* Th3AmO8 (space group R-3m): r2SCAN net spin moment 0.00 Bohr magnetons per atom
* BaPdTeO6 (space group P312): r2SCAN dimensionless Fröhlich coupling strength for electrons 3.55, electron polaron stabilization energy 152 meV, conduction-band polaron mass 4.0 m₀, Frohlich coupling strength for holes 4.54, hole polaron stabilization energy 201 meV, hole effective mass including the polaron correction 10 m₀